DFT results

compound; symmetry; functional; remark; result
chalcocyanite (CuO4S); -; r²SCAN+rVV10; -; "unit cell volume (Z = 4) 266.9 Å³; volume per atom 11.12 Å³"
AuAg2Bi4; C2/m; PET-OMAD-S (machine-learned potential); -; "unit cell volume 355.1 Å³; number of formula units Z 2; volume per atom 25.37 Å³"
Li2InScO4; P-3m1; MACE-MPA-0 (machine-learned potential); -; "unit cell volume 107.5 Å³; number of formula units Z 1"
Al3Au2HfPtTi2; Amm2, #38; PET-OMAD-S (machine-learned potential); -; unit cell volume (18 atoms) 301.8 Å³
ThCr2Si2-type As2Rh2Sr; -; PET-OMAD-S (machine-learned potential); -; unit cell volume (10 atoms) 193.1 Å³
AlCTaZr; P-3m1, #164; PET-OMat-S (machine-learned potential); -; "unit cell volume 127.0 Å³; number of atoms in the cell 8"
Ag4SrZn; P-6m2, #187; r²SCAN+SOC; -; unit cell volume (Z = 1) 126.5 Å³
AlMo4; I4/m; mBEEF; -; "unit cell volume (10 atoms) 151.5 Å³; volume per atom 15.15 Å³"
Hf2NS; P6_3/mmc, #194; r2SCAN; -; unit cell volume (8 atoms) 114.9 Å³
Cl5MnTl3; I4/mcm, #140; r2SCAN; -; "unit cell volume 1037 Å³; number of atoms in the cell 36; volume per atom 28.81 Å³"
CoHfSn; P-62m, #189; r2SCAN; -; "unit cell volume 152.9 Å³; number of formula units Z 3"
Cu2NiO3; Pmmn, #59; PBEsol; "not the ground state; doubtful"; "unit cell volume 115.8 Å³; number of formula units Z 2"